When TaMo2S5Te (space group P3m1, no. 156) is calculated with rev-vdW-DF2, the volume of the unit cell (Z = 1) is 173.4 Å³ and the volume per atom is 19.26 Å³.

We ran MS-B86bl on RuNiAl (space group P3m1, no. 156) (remark: doubtful) and found that its volume of the conventional unit cell is 78.73 Å³ and its number of formula units Z is 2.

We ran r2SCAN+rVV10 on La2ThBi3 (space group I4/mmm) and found that its conventional cell volume (12 atoms) is 423.2 Å³.

We ran GGA-PBEsol on RuWMoO8 (space group Cm, no. 8) and found that its volume of the conventional unit cell is 289.8 Å³ and its number of atoms in the cell is 22.

When MnPtPdNi5 (space group P4/mmm, no. 123) is calculated with r²SCAN, the cell volume (8 atoms) is 97.71 Å³ and the volume per atom is 12.21 Å³.

We ran BEEF-vdW on Ba3Ho2P4S16 (space group Pbcn, no. 60) and found that its cell volume V is 2609 Å³ and its number of atoms in the cell is 100.

When Cs2GeSe3 (space group C2/m, no. 12) is calculated with r²SCAN, the unit cell volume is 930.0 Å³, the number of atoms in the cell is 24 and the volume per atom is 38.75 Å³.

We ran B3LYP on Cd11Zn12BeO24 (space group R3, no. 146) and found that its cell volume V (hexagonal axes, Z = 3) is 2032 Å³.

We ran GGA-PBEsol on CdZn2O3 (space group P6_3mc, no. 186) and found that its cell volume V is 157.0 Å³ and its number of atoms in the cell is 12.

We ran GGA-PBEsol on Sn2Ge3Si3 (space group P3m1, no. 156) and found that its volume of the conventional unit cell (8 atoms) is 195.5 Å³.

When SrMn4As2Te2 (space group I4/mmm, no. 139) is calculated with r2SCAN+rVV10, the cell volume is 439.0 Å³ and the number of atoms in the cell is 18.

We ran GGA-PBE on NbSbO5 (space group Cc, no. 9) and found that its cell volume is 342.8 Å³, its number of atoms in the cell is 28 and its volume per atom is 12.24 Å³.